{"compound": "CsMn(CN)3", "space_group": "Fm-3m", "system": "T = 600 K", "method": "r²SCAN", "isochoric heat capacity Cv [MJ/(m³ K)]": 2.20}